Calculated properties

BaSr3Si2 (space group Pmc21)
functional: r2SCAN + spin-orbit coupling
remark: The undoped crystal's own electrons and holes change the coefficient by 10 μV/K or more up to 10¹⁹ per cm³ at 600 K and up to 10²⁰ at 900 K, and the second set's often at heavier doping and lower temperature too. Those values, of which some even have their sign reversed, hang on the gap, and on giving electrons and holes the same relaxation time. r2SCAN usually makes a gap too narrow. HSE06 gives these bands a gap of 0.56 eV
S_undoped(300 K): -93 μV K⁻¹
S_undoped(600 K): -101 μV K⁻¹
S_undoped(900 K): -134 μV K⁻¹

Al4C4Hf (space group #164)
functional: r2SCAN + spin-orbit coupling
remark: The undoped crystal's own electrons and holes change the coefficient by 10 μV/K or more up to 10²¹ per cm³ at 300 K, up to 10²¹ at 600 K and up to 10²¹ at 900 K, and the second set's often at heavier doping and lower temperature too. Those values, of which some even have their sign reversed, hang on the overlap, and on giving electrons and holes the same relaxation time. r2SCAN can close a real gap
S_undoped(300 K): 1 μV K⁻¹
S_undoped(600 K): 0 μV K⁻¹

CdGa4SSb4 (space group #160)
functional: HSE06 + spin-orbit coupling
undoped a-axis Seebeck coefficient at 300 K: -79 μV K⁻¹
undoped a-axis Seebeck coefficient at 600 K: -77 μV K⁻¹
undoped a-axis Seebeck coefficient at 900 K: -87 μV K⁻¹
undoped thermopower at 300 K with ∇T along c: -1025 μV K⁻¹
undoped thermopower at 600 K with ∇T along c: -572 μV K⁻¹
undoped thermopower at 900 K with ∇T along c: -423 μV K⁻¹

CoGeS (space group #14)
functional: r2SCAN + spin-orbit coupling
remark: The undoped crystal's own electrons and holes change the coefficient by 10 μV/K or more up to 10¹⁸ per cm³ at 300 K, up to 10²⁰ at 600 K and up to 10²⁰ at 900 K, and the second set's often at heavier doping and lower temperature too. Those values hang on the gap, and on giving electrons and holes the same relaxation time. r2SCAN usually makes a gap too narrow. HSE06 gives these bands a gap of 0.39 eV
thermoelectric power of the undoped crystal along its least conducting principal axis at 300 K: 66 μV K⁻¹
thermoelectric power of the undoped crystal along its least conducting principal axis at 600 K: 65 μV K⁻¹
thermoelectric power of the undoped crystal along its least conducting principal axis at 900 K: 117 μV K⁻¹

BiInS2Se (space group #11)
functional: HSE06 + spin-orbit coupling
S_undoped(900 K): -294 μV K⁻¹

Ba2P2Si (space group #14)
functional: r2SCAN + spin-orbit coupling
remark: The undoped crystal's own electrons and holes change the coefficient by 10 μV/K or more up to 10¹⁸ per cm³ at 600 K and up to 10¹⁹ at 900 K, and the second set's often at heavier doping and lower temperature too. Those values, of which some even have their sign reversed, hang on the gap, and on giving electrons and holes the same relaxation time. r2SCAN usually makes a gap too narrow. HSE06 gives these bands a gap of 0.80 eV
thermoelectric power of the undoped crystal along its least conducting principal axis at 300 K: -400 μV K⁻¹
thermoelectric power of the undoped crystal along its least conducting principal axis at 600 K: -341 μV K⁻¹
thermoelectric power of the undoped crystal along its least conducting principal axis at 900 K: 18 μV K⁻¹

NdSF (space group P4/nmm)
functional: r2SCAN + spin-orbit coupling
S_undoped(900 K): -453 μV K⁻¹

Ag5F2O4V (space group #38)
functional: r2SCAN + spin-orbit coupling
remark: The undoped crystal's own electrons and holes change the coefficient by 10 μV/K or more up to 10¹⁹ per cm³ at 900 K, and the second set's often at heavier doping and lower temperature too. Those values hang on the gap, and on giving electrons and holes the same relaxation time. r2SCAN usually makes a gap too narrow. HSE06 gives these bands a gap of 1.97 eV
S_undoped(600 K): -234 μV K⁻¹
S_undoped(900 K): -216 μV K⁻¹

Ag2Ba2O2Se2Zn (space group #64)
functional: r2SCAN + spin-orbit coupling
undoped a-axis Seebeck coefficient at 900 K: -884 μV K⁻¹
thermopower S (undoped, b direction, 900 K): -384 μV K⁻¹
undoped thermopower at 900 K with ∇T along c: -382 μV K⁻¹

Ag2BiScSe4 (space group #10)
functional: HSE06 + spin-orbit coupling
S_undoped(600 K): 62 μV K⁻¹
S_undoped(900 K): 72 μV K⁻¹

SnGe3Te4 (space group Pmn21)
functional: r2SCAN + spin-orbit coupling
remark: The undoped crystal's own electrons and holes change the coefficient by 10 μV/K or more up to 10¹⁸ per cm³ at 600 K and up to 10¹⁹ at 900 K, and the second set's often at heavier doping and lower temperature too. Those values hang on the gap, and on giving electrons and holes the same relaxation time. r2SCAN usually makes a gap too narrow. HSE06 gives these bands a gap of 0.64 eV
undoped a-axis Seebeck coefficient at 300 K: 295 μV K⁻¹
undoped a-axis Seebeck coefficient at 600 K: 210 μV K⁻¹
undoped a-axis Seebeck coefficient at 900 K: 149 μV K⁻¹
thermopower S (undoped, b direction, 300 K): 426 μV K⁻¹
thermopower S (undoped, b direction, 600 K): 218 μV K⁻¹
thermopower S (undoped, b direction, 900 K): 111 μV K⁻¹

lautite (AsCuS)
functional: HSE06 + spin-orbit coupling
undoped a-axis Seebeck coefficient at 300 K: -295 μV K⁻¹
undoped a-axis Seebeck coefficient at 600 K: 104 μV K⁻¹
undoped a-axis Seebeck coefficient at 900 K: 239 μV K⁻¹
thermopower S (undoped, b direction, 300 K): -274 μV K⁻¹
thermopower S (undoped, b direction, 600 K): -272 μV K⁻¹
thermopower S (undoped, b direction, 900 K): -264 μV K⁻¹

NdCdGa (space group P-62m)
functional: r2SCAN + spin-orbit coupling
remark: The undoped crystal's own electrons and holes change the coefficient by 10 μV/K or more up to 10²⁰ per cm³ at 300 K, up to 10²¹ at 600 K and up to 10²¹ at 900 K, and the second set's often at heavier doping and lower temperature too. Those values, of which some even have their sign reversed, hang on the overlap, and on giving electrons and holes the same relaxation time. r2SCAN can close a real gap. In the DFT code and without spin-orbit coupling, HSE06 gives these bands no gap
S_undoped(300 K): -22 μV K⁻¹
S_undoped(600 K): -28 μV K⁻¹
S_undoped(900 K): -24 μV K⁻¹

Ag3CsS2 (space group #12)
functional: HSE06 + spin-orbit coupling
S_undoped(900 K): -394 μV K⁻¹

BaMgP2Sr (space group #36)
functional: HSE06 + spin-orbit coupling
undoped a-axis Seebeck coefficient at 900 K: -610 μV K⁻¹
thermopower S (undoped, b direction, 900 K): -324 μV K⁻¹

Cu2HgSe2SnTe2 (space group #5)
functional: r2SCAN + spin-orbit coupling
remark: The undoped crystal's own electrons and holes change the coefficient by 10 μV/K or more up to 10¹⁹ per cm³ at 300 K, up to 10²⁰ at 600 K and up to 10²⁰ at 900 K, and the second set's often at heavier doping and lower temperature too. Those values, of which some even have their sign reversed, hang on the overlap, and on giving electrons and holes the same relaxation time. r2SCAN can close a real gap. HSE06 gives these bands a gap of 0.27 eV
Seebeck coefficient along the most conductive principal axis at 300 K without doping: -74 μV K⁻¹
Seebeck coefficient along the most conductive principal axis at 600 K without doping: -90 μV K⁻¹
Seebeck coefficient along the most conductive principal axis at 900 K without doping: -82 μV K⁻¹
S (undoped, second-best conducting axis, 300 K): -85 μV K⁻¹
S (undoped, second-best conducting axis, 600 K): -72 μV K⁻¹
S (undoped, second-best conducting axis, 900 K): -63 μV K⁻¹

GeTe2 (space group I-42d)
functional: HSE06 + spin-orbit coupling
undoped a-axis Seebeck coefficient at 300 K: -163 μV K⁻¹
undoped a-axis Seebeck coefficient at 600 K: -81 μV K⁻¹
undoped a-axis Seebeck coefficient at 900 K: -52 μV K⁻¹
undoped thermopower at 300 K with ∇T along c: 234 μV K⁻¹
undoped thermopower at 900 K with ∇T along c: -35 μV K⁻¹

AgSnAsTe3 (space group P21/m)
functional: r2SCAN + spin-orbit coupling
remark: The undoped crystal's own electrons and holes change the coefficient by 10 μV/K or more up to 10¹⁹ per cm³ at 600 K and up to 10²⁰ at 900 K, and the second set's often at heavier doping and lower temperature too. Those values, of which some even have their sign reversed, hang on the gap, and on giving electrons and holes the same relaxation time. r2SCAN usually makes a gap too narrow. HSE06 gives these bands a gap of 0.54 eV
thermoelectric power of the undoped crystal along its least conducting principal axis at 300 K: -301 μV K⁻¹
thermoelectric power of the undoped crystal along its least conducting principal axis at 600 K: -232 μV K⁻¹
thermoelectric power of the undoped crystal along its least conducting principal axis at 900 K: -192 μV K⁻¹

SSc2Se2 (space group #12)
functional: r2SCAN + spin-orbit coupling
remark: The undoped crystal's own electrons and holes change the coefficient by 10 μV/K or more up to 10¹⁸ per cm³ at 900 K, and the second set's often at heavier doping and lower temperature too. Those values hang on the gap, and on giving electrons and holes the same relaxation time. r2SCAN usually makes a gap too narrow. HSE06 gives these bands a gap of 1.41 eV
S_undoped(600 K): -95 μV K⁻¹
S_undoped(900 K): -84 μV K⁻¹

AlBa2Te4 (space group #11)
functional: HSE06 + spin-orbit coupling
Seebeck coefficient along the most conductive principal axis at 300 K without doping: 19 μV K⁻¹
Seebeck coefficient along the most conductive principal axis at 600 K without doping: 1 μV K⁻¹
Seebeck coefficient along the most conductive principal axis at 900 K without doping: 1 μV K⁻¹
S (undoped, second-best conducting axis, 300 K): 27 μV K⁻¹
S (undoped, second-best conducting axis, 600 K): 10 μV K⁻¹
S (undoped, second-best conducting axis, 900 K): 32 μV K⁻¹

C3Sr2 (space group #43)
functional: HSE06 + spin-orbit coupling
S_undoped(900 K): -45 μV K⁻¹

SrRh2B2 (space group Fddd)
functional: r2SCAN + spin-orbit coupling
remark: The undoped crystal's own electrons and holes change the coefficient by 10 μV/K or more up to 10²¹ per cm³ at 300 K, up to 10²¹ at 600 K and up to 10²¹ at 900 K, and the second set's often at heavier doping and lower temperature too. Those values hang on the overlap, and on giving electrons and holes the same relaxation time. r2SCAN can close a real gap. HSE06 gives these bands no gap
S_undoped(300 K): 13 μV K⁻¹
S_undoped(600 K): 21 μV K⁻¹
S_undoped(900 K): 21 μV K⁻¹

α-zirconium diiodide
functional: r2SCAN + spin-orbit coupling
remark: The undoped crystal's own electrons and holes change the coefficient by 10 μV/K or more up to 10¹⁸ per cm³ at 300 K, up to 10²⁰ at 600 K and up to 10²⁰ at 900 K, and the second set's often at heavier doping and lower temperature too. Those values, of which some even have their sign reversed, hang on the gap, and on giving electrons and holes the same relaxation time. r2SCAN usually makes a gap too narrow
thermoelectric power of the undoped crystal along its least conducting principal axis at 300 K: 616 μV K⁻¹
thermoelectric power of the undoped crystal along its least conducting principal axis at 600 K: 367 μV K⁻¹
thermoelectric power of the undoped crystal along its least conducting principal axis at 900 K: 284 μV K⁻¹

LaAg3Se3 (space group R-3)
functional: HSE06 + spin-orbit coupling
S_undoped(900 K): -641 μV K⁻¹